{"formula": "GeOsS", "sg": "Pmn2₁", "xc": "r²SCAN", "remark": "without LO-TO splitting", "ω_max(Γ) [cm-1]": 447}